FrNiCl₃ (space group P6₃/mmc, No. 194) | r²SCAN+U+rVV10 | mean Bader basin volume (Fr) 39.8 Å³ | mean Bader basin volume (Ni) 10.0 Å³ | mean Bader basin volume (Cl) 28.2 Å³
Sc5CSe2 (space group Pbam) | r²SCAN | mean Bader basin volume (Sc) 14.4 Å³ | mean Bader basin volume (C) 19.5 Å³ | mean Bader basin volume (Se) 28.7 Å³